DFT results

## AgCrTe2 (space group R-3m)
r2SCAN results
unit cell volume (hexagonal axes, Z = 3): 346.0 Å³

## CoAl2Si (space group P63/mmc)
rMS-RPBEl results
unit cell volume: 106.9 Å³
number of formula units Z: 2

## magnesium borohydride (space group I-4m2)
r2SCAN results
unit cell volume (Z = 4): 661.8 Å³

## Mg2SnZnO4 (space group I4mm)
r2SCAN results
unit cell volume: 185.3 Å³
number of atoms in the cell: 16